Computed values

DFT-r2SCAN run on SrCr2P2 (I4/mmm) finished: wavelength (dip in reflectance) = 460 nm, reflectance (dip in reflectance) = 29 %
DFT-r2SCAN run on Y3RhPd2In3 (No. 189) finished: wavelength (dip in reflectance) = 560 nm, reflectance (dip in reflectance) = 43 %
DFT-r2SCAN run on Mg2Ag5Zn (No. 55) finished: wavelength (dip in reflectance) = 530 nm, reflectance (dip in reflectance) = 68 %
DFT-r2SCAN run on Ba5MgZn4 (No. 123) finished: wavelength (dip in reflectance) = 670 nm, reflectance (dip in reflectance) = 51 %